Calculated properties

[r²SCAN+rVV10] ErCo(CN)6·4H2O in Cmcm: effective mass of electrons along the crystallographic c axis = 18 m₀, electron m* (∥ b) = 22 m₀, effective electron mass in the a direction = 35 m₀
[r²SCAN+rVV10] TlAg2TcCl8 in P-1: electron m* at 14° relative to [1−10] = 1.4 m₀, electron effective mass along a direction 22° from the reciprocal axis c* = 5.0 m₀, electron m* at 18° relative to [110] = 41 m₀